Computed values

## Co4Al3Ge in P4/mmm, -3% biaxial strain in the (001) plane, other dimensions held
DFT (LDA) results
density of states within about 0.2 eV of the Fermi level: 0.607 states/eV per atom
spin polarisation near the Fermi level: 2.90 %
largest spin moment on one atom: 0.342 μB

## hexagonal CSi₃ in P-6m2, hexagonal, biaxial ε_∥ = +0.75%, (0001) plane
rSCAN results
density of states within about 0.2 eV of the Fermi level: 0.119 states/eV per atom

## tetragonal MoIr₂Cu in P4/mmm, tetragonal
DFT (PBEsol) results
density of states within about 0.2 eV of the Fermi level: 0.866 states/eV per atom
mean Fermi velocity: 5.045 10⁵ m/s
shear modulus (Hill average): 134.7 GPa
Young's modulus (Hill average): 349.3 GPa
elastic constant C11: 520.3 GPa
elastic constant C12: 136.0 GPa

## NbW4Mo5 in P4/mmm, +2% uniaxial strain along [001]
DFT (r2SCAN) results
density of states within about 0.2 eV of the Fermi level: 0.573 states/eV per atom
uniaxial stress, positive in tension: 8.073 GPa

## orthorhombic PtSbSe in Pmn2₁, orthorhombic, (010) slab, film thickness 15.5 Å
DFT (PBEsol) results
density of states within about 0.2 eV of the Fermi level: 0.476 states/eV per atom

## TaAs in Pnma
MGGAC results
density of states within about 0.2 eV of the Fermi level: 0.372 states/eV per atom

## tetragonal Ba₂TaSnO₆ in P4/mmm, tetragonal, uniaxially strained by +1.5% along [110]
hybrid DFT (HSE06) results
density of states within about 0.2 eV of the Fermi level: 0.076 states/eV per atom
energy relative to the unstrained cell: 2.201 meV/atom
uniaxial stress, positive in tension: 3.236 GPa

## rhombohedral BaSrPdSi in R3m, rhombohedral
hybrid DFT (HSE06) results
density of states within about 0.2 eV of the Fermi level: 0.536 states/eV per atom

## monoclinic NiFe₂Se₄ in C2/m, monoclinic, (001) slab, film thickness 15.6 Å
DFT (PBEsol) results
density of states within about 0.2 eV of the Fermi level: 0.863 states/eV per atom
spin polarisation near the Fermi level: -15.76 %
largest spin moment on one atom: 2.215 μB

## B2Al2N3As in Cmm2
DFT (LDA) results
density of states within about 0.2 eV of the Fermi level: 0.097 states/eV per atom

## tetragonal Mo₂CuAl in P4/mmm, tetragonal, in the unit cell of Ti₂CuAl
r²SCAN+rVV10 results
density of states within about 0.2 eV of the Fermi level: 0.488 states/eV per atom
mean Fermi velocity: 5.234 10⁵ m/s

## trigonal Ga₃PSb₂ in P3m1, trigonal, 0.5 GPa
mBEEF results
remark: doubtful: the cell may not be fully relaxed
density of states within about 0.2 eV of the Fermi level: 0.028 states/eV per atom

## Y4Au3Sb in I4/mmm
HSE12s results
density of states within about 0.2 eV of the Fermi level: 0.549 states/eV per atom

## tetragonal YNi₂Al in P4/mmm, tetragonal, in the unit cell of ScNi₂Al
DFT (LDA) results
density of states within about 0.2 eV of the Fermi level: 0.571 states/eV per atom
mean Fermi velocity: 4.850 10⁵ m/s

## BaAu4Bi4 in I4/m, on the lattice of CaAu4Bi4
DFT (PBEsol) results
density of states within about 0.2 eV of the Fermi level: 0.361 states/eV per atom
elastic constant C11: 44.68 GPa
elastic constant C12: 80.89 GPa
elastic constant C13: 66.87 GPa
elastic constant C33: 121.9 GPa
elastic constant C44: 11.01 GPa

## tetragonal AgCu₃Au₃ in I4mm, tetragonal
DFT (PBEsol) results
density of states within about 0.2 eV of the Fermi level: 0.283 states/eV per atom

## TaRuSi in Cmcm
BLYP results
density of states within about 0.2 eV of the Fermi level: 0.611 states/eV per atom

## cubic Sc₂RuAl in Fm-3m, cubic, in the unit cell of Sc₂RuCo
WC results
density of states within about 0.2 eV of the Fermi level: 0.507 states/eV per atom
mean Fermi velocity: 4.814 10⁵ m/s

## GdNiAs in P63/mmc, on the lattice of LaNiAs
PBEsol+U results
density of states within about 0.2 eV of the Fermi level: 0.432 states/eV per atom
spin polarisation near the Fermi level: 36.70 %
largest spin moment on one atom: 6.952 μB

## tetragonal BaCdPt in P4/nmm, tetragonal
BLYP results
remark: doubtful
density of states within about 0.2 eV of the Fermi level: 0.303 states/eV per atom

## hexagonal ordered Cd₂PdGa₀.₅Al₀.₅ in P-6m2, hexagonal
mBEEF results
density of states within about 0.2 eV of the Fermi level: 0.213 states/eV per atom

## rhombohedral WTi₂TaC₄ in R3m, rhombohedral
DFT (r2SCAN) results
density of states within about 0.2 eV of the Fermi level: 0.321 states/eV per atom

## tetragonal CaCoRuGe₂ in I-4m2, tetragonal
vdW-DF results
density of states within about 0.2 eV of the Fermi level: 0.558 states/eV per atom

## SiMnSe4 in C2/m, +1% biaxial strain in the (100) plane
r²SCAN+rVV10 results
density of states within about 0.2 eV of the Fermi level: 0.127 states/eV per atom
spin polarisation near the Fermi level: 22.17 %
largest spin moment on one atom: 3.288 μB
energy relative to the unstrained cell: 1.691 meV/atom
mean in-plane stress, positive in tension: 1.254 GPa